DFT results

Calculations on CaMgGe2 (space group I4/mmm) with r²SCAN yield a net spin moment of 0.00 μB/atom.
With HSE06, we obtain for Ba2CuNSe (space group P4/mmm, tetragonal) a net spin moment of 0.00 μB/atom.
Calculations on Tl2SnSb2Se6 (space group P-3) with r2SCAN+rVV10 yield a net spin moment of 0.00 μB/atom.
Experimentally, unstrained HfCo2Ga (L2_1, Fm-3m) has a saturation moment per atom of 0.135 μB. With revTPSS, we obtain for L21 HfCo2Ga (uniaxial [111] strain of -3%, laterally clamped) a net spin moment of 0.25 μB/atom.
Calculations on Sc2N (space group R-3m, rhombohedral) with r²SCAN yield a net spin moment of 0.04 μB/atom.
With r2SCAN+rVV10, we obtain for Rb9In4As7 (space group P-1, triclinic) a net spin moment of 0.00 μB/atom.
With r²SCAN, we obtain for Y3Sc (space group P-6m2, hexagonal) a net spin moment of 0.68 μB/atom.
Calculations on CrCoP2 (space group Pmc21, orthorhombic) with r²SCAN yield a net spin moment of 0.00 μB/atom.
With PBEsol, we obtain for Ti4Fe5Ga (110) (space group P4/mmm, tetragonal) (film 8.2 angstroms in thickness) a net spin moment of 0.27 μB/atom.
With PBEsol, we obtain for Fe2Pd (space group Cmmm, orthorhombic) a net spin moment of 1.92 μB/atom.
Calculations on FeGeAsO (space group P4/nmm) with r2SCAN+rVV10 yield a net spin moment of 0.00 μB/atom.
Calculations on Ag2AlFeCl6I2 (space group P1, triclinic) ((1+1) SL) with HSE06 (remark: doubtful: it relaxed to a cell whose proportions differ from the given one's by over 8%) yield a net spin moment of 0.42 μB/atom.
With HSE06, we obtain for anti-ThCr2Si2-type Gd2BiO2 a net spin moment of 2.80 μB/atom.
Calculations on V2GaS4 (space group I41/amd, tetragonal) (+2% [110] uniaxial strain) with HISS yield a net spin moment of 0.14 μB/atom.
With r2SCAN+rVV10, we obtain for Ba4PuS6 (space group R-3c) a net spin moment of 0.00 μB/atom.
Calculations on URu2Zn (space group P4/mmm, tetragonal) with PBEsol yield a net spin moment of 0.00 μB/atom.